* scandium cobalt boride Sc3CoB7 (Cmcm): r2SCAN unit-cell volume 426.4 Å³, number of atoms in the cell 44, volume per atom 9.690 Å³
* Zr2CN (P4/mmm): r2SCAN unit-cell volume 50.20 Å³, number of atoms in the cell 4
* La4NiGe2 (P21/m): r2SCAN unit-cell volume 394.4 Å³, number of formula units Z 2
* B2F4 (P21/c): r2SCAN+rVV10 unit-cell volume 149.2 Å³, number of formula units Z 2